DFT results

## triclinic As2NbP2Ta (space group P1, triclinic)
HISS results
cell volume V: 99.78 Å³
number of formula units Z: 1

## Be2Hg2STe3 (space group Pmm2)
PET-MAD-S 1.6 (machine-learned potential) results
unit-cell volume: 210.1 Å³
number of formula units Z: 1
volume per atom: 26.26 Å³

## GeSi3O8 (space group C2)
optB88-vdW results
conventional cell volume: 312.4 Å³
number of formula units Z: 2

## tetragonal NaRuSi (space group P4/nmm, tetragonal)
r2SCAN meta-GGA results
unit cell volume (Z = 2): 116.4 Å³